Simulation summary

formula, symmetry, theory, result
LaRhC2, "Amm2, no. 38", r2SCAN, unit cell volume 120.5 Å³; number of atoms in the cell 8
Cs3RbN6I2, "P4, no. 75", HSE06, volume of the unit cell (12 atoms) 365.2 Å³; volume per atom 30.43 Å³